Q: What does r²SCAN give for TiVWMn (F-43m)?
A: The net magnetization is 0.37 T and the DOS spin polarization at EF is -76 %.

Task: estimate the r²SCAN result for monoclinic Sr2(CO3)2Cl (#12).
Answer: net magnetization 0.073 T and DOS spin polarization at EF -100 %

Q: What does r2SCAN+U give for monoclinic Ba3U2PuO9 (#12)?
A: The net magnetization is 0.36 T.

Task: estimate the r2SCAN+U+rVV10 result for monoclinic Mn2I3Br3 (#6).
Answer: net magnetization 0.39 T and DOS spin polarization at EF 10 %

Task: estimate the r2SCAN+U result for rhombohedral Mg2MnPuO6 (#146).
Answer: net magnetization 0.73 T

Task: estimate the r²SCAN result for Cr3Al9Si (P63/mmc).
Answer: net magnetization 0.067 T and DOS spin polarization at EF -15 %

Task: estimate the r²SCAN result for La8MgNi2Al (Imm2).
Answer: net magnetization 0.033 T and DOS spin polarization at EF 11 %

Q: What does r2SCAN+rVV10 give for monoclinic CH8CuN2O5P2 (#15)?
A: The net magnetization is 0.066 T.

Q: What does r²SCAN give for tetragonal CrNi2Rh (#123)?
A: The net magnetization is 0.32 T and the DOS spin polarization at EF is 82 %.

Q: What does r²SCAN give for tetragonal Nb2CrFe (#123)?
A: The net magnetization is 0.24 T and the DOS spin polarization at EF is 14 %.

Task: estimate the r²SCAN result for orthorhombic Ni5Ru (#65).
Answer: net magnetization 0.98 T and DOS spin polarization at EF -63 %

Task: estimate the r²SCAN result for monoclinic RbTl2F8 (#12).
Answer: net magnetization 0.073 T